CuAl2-type Mo2B
functional: BLYP
D(E) averaged from about 0.4 eV below to about 0.4 eV above EF: 0.666 states/eV per atom

PbCu2O3 [Pmmn]
functional: PBEsol
D(E) averaged from about 0.4 eV below to about 0.4 eV above EF: 0.332 states/eV per atom
Hill-averaged shear modulus GH: 20.99 GPa
Young's modulus (Voigt–Reuss–Hill average): 56.04 GPa
maximum zone-centre phonon frequency ω_max of the modelled cell: 603.1 cm⁻¹
polycrystalline Poisson's ratio ν (Hill average): 0.335
longitudinal sound speed in the polycrystalline material: 3.337 km/s

rhombohedral Y8CP3S4 [R-3m], chlorine substituting for sulfur (Cl_S) (site 1 of 2), 1 in 8
functional: PBEsol
D(E) averaged from about 0.4 eV below to about 0.4 eV above EF: 0.295 states/eV per atom

tetragonal Pt5Zn [P4/mmm], nickel substituting for platinum (Ni_Pt) (site 2 of 3), 1 in 20
functional: r²SCAN
D(E) averaged from about 0.4 eV below to about 0.4 eV above EF: 1.039 states/eV per atom

monoclinic HfZr2TiTe8 [P2/m], antimony substituting for tellurium (Sb_Te) (next to 1 Ti and 2 Zr), 1 in 16
functional: optB86b-vdW
D(E) averaged from about 0.4 eV below to about 0.4 eV above EF: 0.388 states/eV per atom

La2Cu4GeSb3 [P-4m2]
functional: LDA
D(E) averaged from about 0.4 eV below to about 0.4 eV above EF: 0.219 states/eV per atom

monoclinic W2Mo2P5As3 [Cm], neutral molybdenum-on-tungsten antisite (Mo_W) (next to 3 As and 4 P), 36-atom cell
functional: rev-vdW-DF2
D(E) averaged from about 0.4 eV below to about 0.4 eV above EF: 0.221 states/eV per atom

tetragonal Ti6Ga2N [P4/mmm], silicon substituting for gallium (Si_Ga), 1 in 8
functional: SOGGA
D(E) averaged from about 0.4 eV below to about 0.4 eV above EF: 1.038 states/eV per atom

trigonal ZrNbMoN3 [P-3m1]
functional: HSE06
D(E) averaged from about 0.4 eV below to about 0.4 eV above EF: 0.336 states/eV per atom

Cu2VS4 [P-42m]
functional: SCAN+rVV10
D(E) averaged from about 0.4 eV below to about 0.4 eV above EF: 0.619 states/eV per atom

orthorhombic Ba3CaMg [Cmcm], neutral calcium-on-barium antisite (Ca_Ba) (4-fold site), 30-atom cell
functional: SOGGA
D(E) averaged from about 0.4 eV below to about 0.4 eV above EF: 1.421 states/eV per atom

tetragonal YSc2Zn [P4/mmm], nickel substituting for zinc (Ni_Zn), 1 in 8
functional: HSE12
D(E) averaged from about 0.4 eV below to about 0.4 eV above EF: 0.703 states/eV per atom

orthorhombic LuScMn2Ru2Si2Ge2 [C222], 1 + 1 superlattice
functional: PBEsol
D(E) averaged from about 0.4 eV below to about 0.4 eV above EF: 0.498 states/eV per atom
spin polarization P close to the Fermi level: -9.94 %
highest spin magnetic moment among all atomic sites: 2.542 μ_B

Rh2AgGe [Fm-3m]
functional: SCAN
D(E) averaged from about 0.4 eV below to about 0.4 eV above EF: 0.483 states/eV per atom

cubic Pd3Sn2S2 [I213]
functional: GAM
D(E) averaged from about 0.4 eV below to about 0.4 eV above EF: 0.396 states/eV per atom

tetragonal Ru2VO6 [P42/mnm]
functional: r²SCAN
D(E) averaged from about 0.4 eV below to about 0.4 eV above EF: 0.578 states/eV per atom
Hill-averaged shear modulus GH: 103.1 GPa
Young's modulus (Voigt–Reuss–Hill average): 275.3 GPa
C11: 350.7 GPa
C12: 266.0 GPa
C13: 235.1 GPa